Computed values

1. Cu2InGaS4 in I-4, -1.5% uniaxial strain along [110]: r2SCAN lowest ω$_{opt}$(Γ) (< 0 if imaginary) 75.53 cm^-1
2. Y$_{2}$GaSb$_{4}$ in P$\bar{4}$m2: PBEsol lowest ω$_{opt}$(Γ) (< 0 if imaginary) 54.33 cm^-1, e-ph resistivity at 300 K (I ∥ ab) 20.21 μΩ·cm, phonon resistivity ρ$_{ph}$ parallel to c at T = 300 K 140.9 μΩ·cm, EPC constant λ 0.728, electron mean free path λ (300 K) 9.582 nm
3. Cd$_{4}$S$_{3}$Se in Pmm2: SOGGA lowest ω$_{opt}$(Γ) (< 0 if imaginary) 41.19 cm^-1
4. Zr$_{2}$N$_{2}$Se in P6$_{3}$/mmc, under an applied pressure of 8 GPa: r2SCAN lowest ω$_{opt}$(Γ) (< 0 if imaginary) 81.50 cm^-1